Q: What does HSE06 give for PdPtS2 (Pmna)?
A: The calculated E_g (direct) is 1.26 eV, the calculated energy gap including spin-orbit interaction is 1.21 eV and the calculated spin-orbit-corrected direct band-gap energy is 1.21 eV.

Task: estimate the HSE06 with spin–orbit coupling result for electrons in CsC4O3N2H4I (P-1, triclinic) (remark: The electrons are so heavy that they may hop rather than move in bands, which the calculation assumes).
Answer: thermoelectric power at room temperature and a carrier density of 1e+18 cm⁻³ -683 μV/K, thermoelectric power at room temperature and a carrier density of 1e+19 cm⁻³ -485 μV/K, thermoelectric power at room temperature and a carrier density of 1e+20 cm⁻³ -286 μV/K and thermoelectric power at room temperature and a carrier density of 1e+21 cm⁻³ -82 μV/K

Q: What does r2SCAN with HSE06 band edges give for arsenic-site carbon in BeZnSn2As4 (I-4, tetragonal) (at the allowed chemical potentials that minimize its formation energy)?
A: The E_f(q = 0, E_F = E_VBM) is 2.93 eV and the E_f(q = -1, E_F = E_VBM) is 2.96 eV.

Q: What does HSE06 with spin–orbit coupling give for electrons in AgHg2InS4 (I-42m, tetragonal)?
A: The thermoelectric power at 600 K and a carrier density of 1e+18 cm⁻³ is -306 μV/K, the thermoelectric power at 600 K and a carrier density of 1e+19 cm⁻³ is -135 μV/K and the thermoelectric power at 600 K and a carrier density of 1e+20 cm⁻³ is -44 μV/K.

Task: estimate the r2SCAN shifted to the HSE06 gap result for Ag3NbO4 (C2/c, monoclinic).
Answer: calculated absorption edge offset above E_g 0.52 eV, direct absorption edge (α = 10 μm⁻¹) 3.19 eV, optical absorption coefficient for vertical transitions at a wavelength of 589 nm 0.00 per μm and ideal PCE at 0.5 μm absorber thickness (direct transitions only) 8.2 %

Task: estimate the r2SCAN+rVV10 result for ZrSiSe/ML InSe.
Answer: rigid work of separation 0.283 J/m², interfacial separation d_int 3.24 Å, WF of the contact 4.87 eV and vacuum level shift on adding the 2D layer 0.0155 eV

Task: estimate the r2SCAN result for chalcopyrite TlCuS2 (I-42d).
Answer: main component V_zz of the EFG tensor at Tl 3.33 ×10²¹ V/m², η of the EFG at Tl 0.00, main component V_zz of the EFG tensor at Cu 0.11 ×10²¹ V/m², η of the EFG at Cu 0.00, Cu quadrupolar coupling constant C_Q (absolute value) 0.609 MHz and maximum copper nuclear quadrupole resonance (NQR) frequency 0.304 MHz

Q: What does Meep, on r2SCAN with the gap of HSE06 give for Th4TiGe4MoN14 (Cm, monoclinic)?
A: The efficiency of one zone of a flat lens at a wavelength of 532 nm is 68 %.

Task: estimate the N12-SX result for HfPt2S2Se4 (P-3m1, trigonal).
Answer: calculated band-gap energy 0.5 eV

Task: estimate the r2SCAN result for ZnNi2O3(O2) (C2/m).
Answer: bulk elastic modulus 97 GPa

Task: estimate the r2SCAN result for AlN (0001) with a Hf5Sn3 overlayer.
Answer: areal energy density of the interface 1.66 J/m²

Task: estimate the r2SCAN with HSE06 band edges result for Ta vacancy in Ba2YTaO6 (Fm-3m) (in the growth that favours it most) (remark: The perfect crystal gains by a distortion that a defect or a carrier set off in another calculation, so it is probably unstable at 0 K, and these numbers are for the undistorted form).
Answer: E_f(q = -4, E_F = E_VBM) 14.21 eV and E_f(q = -5, E_F = E_VBM) 16.34 eV